Simulation summary

crystal, space group, method, result
rock-salt GeS, Fm-3m, r²SCAN+SOC, cell volume V (Z = 4) 156.4 Å³
CdSSe2, C2/m, LDA, unit cell volume (Z = 2) 171.3 Å³; volume per atom 21.41 Å³
V3Re4Si, Im-3m, r²SCAN, unit cell volume 217.1 Å³; number of formula units Z 2
gudmundite (FeSbS), -, PBE, unit cell volume 200.4 Å³; number of atoms in the cell 12
tetragonal Al8Pt3NiRu4, "I4/mmm, no. 139", r²SCAN, volume of the conventional unit cell (Z = 2) 426.6 Å³; volume per atom 13.33 Å³
monoclinic As3Sb, "Pm, no. 6", LDA, unit-cell volume (Z = 1) 91.48 Å³; volume per atom 22.87 Å³
AgIn5Se8, P-42m, r²SCAN+rVV10, unit cell volume (Z = 1) 396.3 Å³
orthorhombic SnPb2STe2, "Imm2, no. 44", r²SCAN, unit-cell volume 378.5 Å³; number of atoms in the cell 12
tetragonal In2CuAgTe4, "I-42m, no. 121", PBEsol, unit cell volume 499.9 Å³; number of formula units Z 2
tetragonal NiTeI, "P4_2/mmc, no. 131", r²SCAN, unit cell volume (12 atoms) 322.9 Å³
triclinic AgCu3Ge2Se2Te4, "P1, no. 1", PET-OMat-S (machine-learned potential), volume of the unit cell (12 atoms) 322.2 Å³
CaIrO3, R-3, MACE-MPA-0 (machine-learned potential), "cell volume (hexagonal axes, 30 atoms) 390.5 Å³"
Co2WSi2, I4/mmm, r²SCAN, cell volume V 121.3 Å³; number of atoms in the cell 10; volume per atom 12.13 Å³
orthorhombic Rh5Ta, "Cmmm, no. 65", HSE06, cell volume V (12 atoms) 168.8 Å³; volume per atom 14.07 Å³
tetragonal MnIr2Ge, "I4/mmm, no. 139", r²SCAN, cell volume V 111.7 Å³; number of formula units Z 2
hexagonal ScBeCH, "P6_3mc, no. 186", r²SCAN, unit-cell volume (Z = 2) 71.44 Å³